First-principles data

1. tetragonal Sc₅Mo₂ (space group I4/mmm): r²SCAN electron occupation of the 3d subshell per scandium atom 1.8, band center ε_3d − EF of occupied Sc states -1.05 eV, electron occupation of the 4d subshell per molybdenum atom 5.4, band center ε_4d − EF of occupied Mo states -2.05 eV
2. trigonal PtAu₂Zn₇ (space group P3m1): r²SCAN electron occupation of the 5d subshell per platinum atom 9.4, band center ε_5d − EF of occupied Pt states -3.69 eV, electron occupation of the 5d subshell per gold atom 9.8, band center ε_5d − EF of occupied Au states -5.23 eV, electron occupation of the 3d subshell per zinc atom 10, band center ε_3d − EF of occupied Zn states -7.56 eV
3. orthorhombic La₄SiO₂ (space group Cmcm): r²SCAN electron occupation of the 2p subshell per oxygen atom 4.8, band center ε_2p − EF of occupied O states -4.82 eV
4. orthorhombic YRh₂Bi₂ (space group Pmmn): r²SCAN electron occupation of the 4d subshell per yttrium atom 2.0, band center ε_4d − EF of occupied Y states -2.71 eV, electron occupation of the 4d subshell per rhodium atom 8.5, band center ε_4d − EF of occupied Rh states -2.35 eV, electron occupation of the 6s subshell per bismuth atom 1.7, band center ε_6s − EF of occupied Bi states -11.44 eV
5. orthorhombic Cu₂Au₃Zn₄ (space group Immm): r²SCAN electron occupation of the 3d subshell per copper atom 9.8, band center ε_3d − EF of occupied Cu states -2.82 eV, electron occupation of the 5d subshell per gold atom 9.8, band center ε_5d − EF of occupied Au states -5.06 eV, electron occupation of the 3d subshell per zinc atom 10, band center ε_3d − EF of occupied Zn states -7.77 eV
6. rhombohedral CaNiRh₂Ga₄ (space group R3̄m): r²SCAN electron occupation of the 3d subshell per nickel atom 8.9, band center ε_3d − EF of occupied Ni states -2.18 eV, electron occupation of the 4d subshell per rhodium atom 8.4, band center ε_4d − EF of occupied Rh states -2.82 eV, electron occupation of the 4s subshell per gallium atom 1.2, band center ε_4s − EF of occupied Ga states -6.95 eV
7. Y2Ni4Ga3Al (space group P-4m2): r²SCAN electron occupation of the 4p subshell per gallium atom 2.5, band center ε_4p − EF of occupied Ga states -2.88 eV, electron occupation of the 3p subshell per aluminum atom 2.3, band center ε_3p − EF of occupied Al states -3.30 eV
8. monoclinic BaAu₂SnBi (space group P2₁/m): r2SCAN+rVV10 electron occupation of the 5p subshell per barium atom 6.0, band center ε_5p − EF of occupied Ba states -13.77 eV, electron occupation of the 5d subshell per gold atom 9.7, band center ε_5d − EF of occupied Au states -4.72 eV, electron occupation of the 5s subshell per tin atom 1.6, band center ε_5s − EF of occupied Sn states -7.47 eV